Computed values

SrAu₃Sn₂ in No. 2, neutral tin vacancy (7-fold site), supercell size: 24 atoms
functional: HSE06 hybrid DFT
average DOS within approximately ±0.4 eV of the Fermi level: 0.285 states/eV per atom